TiCo, thin film exposing the (001) face, t ≈ 8 Å, outermost Co atoms replaced with Ni / GGA-PBEsol / N(E) within ~0.2 eV of E$_{F}$ 0.971 states/eV per atom
rhombohedral Mg$_{5}$SiSb$_{2}$ [R$\bar{3}$m] / HSE06 / calculated E$_{g}$ (direct) 1.87 eV
tetragonal SrMg$_{2}$Sn$_{2}$ [P4/nmm], neutral tin-on-magnesium antisite defect (5-fold site), vs. pure elements, 30 atoms/cell / GGA-PBEsol / E$_{form}$ 0.7 eV
tetragonal Nd$_{2}$MgCu$_{2}$ [P4/mbm] / r²SCAN / density of states at the Fermi level 0.88 per eV per atom
tetragonal Ca$_{2}$Pt$_{3}$ZnSi$_{4}$ [P$\bar{4}$m2] / r²SCAN / modulus of rigidity (G) 43.9 GPa / E-modulus 118 GPa / Poisson's ratio (μ) 0.34 / theoretical density 8.04 g cm⁻³ / bulk modulus B 125 GPa / universal anisotropy index (5G_V/G$_{R}$ + K$_{V}$/K$_{R}$ − 6) 0.45
tetragonal Hf$_{2}$PtAu$_{3}$ [P4mm] / r²SCAN / Hf–Au nearest-neighbor distance 2.82 Å / Hf–Pt nearest-neighbor distance 2.82 Å / Pt–Au nearest-neighbor distance 2.85 Å / minimum Au–Au interatomic distance 2.88 Å
orthorhombic Cs$_{2}$Ni$_{3}$S$_{4}$ [Fmmm], 600 K / r²SCAN / median MFP of heat-carrying phonons 4.8 nm / median v$_{g}$ (heat carriers) 2.0 km s⁻¹ / median lifetime of the phonons responsible for heat conduction 2.6 ps
tetragonal Ca$_{4}$BiAs$_{2}$ [I$\bar{4}$2d] / r2SCAN+rVV10 / number of electrons in occupied 6s states per Bi atom 1.8 / occupied Bi 6s band centre relative to E$_{F}$ -10.00 eV / number of electrons in occupied 6p states per Bi atom 4.7 / occupied Bi 6p band centre relative to E$_{F}$ -1.26 eV / number of electrons in occupied 4s states per As atom 1.8 / occupied As 4s band centre relative to E$_{F}$ -9.47 eV
monoclinic SiH$_{2}$ [P2$_{1}$/m] / r2SCAN+rVV10 / electron DOS effective mass 1.5 m_e / effective density of states at the conduction band edge at 300 K 4.5e+19 per cm³ / energy of the next conduction band above the lowest one 0.02 eV / effective mass (holes) 1.2 m_e / hole density-of-states effective mass 2.5 m_e / N$_{v}$ at 300 K 9.7e+19 per cm³
Rh3Pt [Pm-3m] / r²SCAN / formation enthalpy 0.0 eV atom⁻¹
CuPS4 [P-1] / HSE06+D3(BJ) / calculated VBM–CBM gap 1.7 eV
monoclinic distrontium diphosphate (Sr$_{2}$P$_{2}$O$_{7}$) [C2/m], under +2.25% shear between [001] and [010] / r2SCAN+D4 / low-frequency dielectric constant 8; vs experiment: unstrained Sr2P2O7 (α, Pnma): static permittivity 7.1 (ceramic, microwave frequency)